Calculated properties

Task: estimate the r2SCAN+U shifted to the HSE06 gap result for ZnMnF5 (space group C2/c).
Answer: index of refraction for c-polarized light (589 nm) 1.48, refractive index at 589 nm for light polarized along b 1.59 and refractive index at 589 nm normal to the bc plane 1.65

Task: estimate the r2SCAN shifted to the HSE06 gap result for orthorhombic KBrO4 (space group Pnma).
Answer: index of refraction for a-polarized light (589 nm) 1.67, refractive index at 589 nm for light polarized along b 1.65 and index of refraction for c-polarized light (589 nm) 1.66

Q: What does r2SCAN+rVV10 shifted to the HSE06 gap give for tetragonal K7O2Cl3 (space group I4/mmm)?
A: The refractive index at 589 nm (E ⊥ c) is 1.62 and the index of refraction for c-polarized light (589 nm) is 1.63.

Q: What does r2SCAN shifted to the HSE06 gap give for orthorhombic Ga5As3S3 (space group Pmm2)?
A: The index of refraction for a-polarized light (589 nm) is 3.10, the refractive index at 589 nm for light polarized along b is 3.08 and the index of refraction for c-polarized light (589 nm) is 3.11.

Task: estimate the r2SCAN+rVV10 shifted to the HSE06 gap result for orthorhombic Ag2ZnSeBr2 (space group Cmc21).
Answer: index of refraction for a-polarized light (589 nm) 2.24, refractive index at 589 nm for light polarized along b 2.30 and index of refraction for c-polarized light (589 nm) 2.35

Q: What does r2SCAN shifted to the HSE06 gap give for Li7AmO6 (space group R3)?
A: The refractive index at 589 nm (E ⊥ c) is 1.90 and the index of refraction for c-polarized light (589 nm) is 2.00.

Task: estimate the r2SCAN shifted to the HSE06 gap result for rhombohedral Na4CrTi3S8 (space group R3m).
Answer: refractive index at 589 nm (E ⊥ c) 3.54 and index of refraction for c-polarized light (589 nm) 2.36

Task: estimate the r2SCAN+rVV10 shifted to the HSE06 gap result for monoclinic RbSnClF2 (space group Cm).
Answer: refractive index at 589 nm normal to the bc plane 1.69, refractive index at 589 nm for light polarized along b 1.71 and index of refraction for c-polarized light (589 nm) 1.88

Q: What does r2SCAN+rVV10 shifted to the HSE06 gap give for triclinic C16H18Cu3N2O18P4 (space group P-1)?
A: The RI at 589 nm (vibration direction 36° from a) is 1.56, the refractive index n for 589 nm light polarised at 46° to the c axis is 1.74 and the index of refraction at 51° to the b-axis for a wavelength of 589 nm is 1.85.

Q: What does r2SCAN+rVV10 shifted to the HSE06 gap give for LaGaI4 (space group C2/m)?
A: The refractive index at 589 nm nearly normal to the bc plane is 2.27, the refractive index at 589 nm for light polarized along b is 2.39 and the refractive index n for 589 nm light polarised at 4° to the c axis is 2.50.

Task: estimate the r2SCAN+U shifted to the HSE06 gap result for Mg2TaVO6 (space group P21/m).
Answer: refractive index at 589 nm for light polarized along b 2.09, RI at 589 nm (vibration direction 24° from a) 2.10 and refractive index n for 589 nm light polarised at 25° to the c axis 2.17

Q: What does r2SCAN+rVV10 shifted to the HSE06 gap give for monoclinic LiPb2BiSe4 (space group P2/m)?
A: The refractive index at 589 nm for light polarized along b is 5.08, the RI at 589 nm (vibration direction 54° from a) is 5.11 and the refractive index n for 589 nm light polarised at 35° to the c axis is 6.61.